First-principles data

1. monoclinic Y$_{6}$As$_{2}$PSe$_{3}$ in C2/m: r²SCAN absorption of a small sphere in water (400 to 700 nm) 8.4 μm²/μm³, absorption of a small sphere in water (700 to 1350 nm) 26 μm²/μm³
2. tetragonal Pt$_{3}$HfY$_{2}$Si$_{4}$ in P$\bar{4}$m2: r²SCAN absorption of a small sphere in water (400 to 700 nm) 16 μm²/μm³, absorption of a small sphere in water (700 to 1350 nm) 6.0 μm²/μm³